Simulation summary

According to PBE+U, In6Cr2SnO8 (Immm) has a unit cell volume (Z = 2) of 596.4 Å³. At the r2SCAN+D4 level, Ta3S (P4/nmm) shows a volume of the conventional unit cell (8 atoms) of 139.2 Å³ and a volume per atom of 17.40 Å³. According to r2SCAN, BaSr4Ag (P2_1/m) has a volume of the conventional unit cell of 616.0 Å³, a number of atoms in the cell of 12 and a volume per atom of 51.33 Å³. At the PBEsol level, MoSiB4 (Immm) shows a volume of the conventional unit cell of 103.2 Å³, a number of formula units Z of 2 and a volume per atom of 8.603 Å³. According to r2SCAN, AgGaTeSe (I2_12_12_1) has a unit cell volume (Z = 4) of 441.5 Å³ and a volume per atom of 27.59 Å³. At the r2SCAN level, In2AlBi3 (Cm) shows a unit-cell volume (12 atoms) of 345.8 Å³. According to PBEsol, ordered Mo0.125W0.875N (Imm2) has a unit-cell volume (32 atoms) of 318.6 Å³ and a volume per atom of 9.956 Å³. According to rVV10, 1T-NbSe2 (P-3m1) has a volume of the conventional unit cell of 67.88 Å³, a number of formula units Z of 1 and a volume per atom of 22.63 Å³.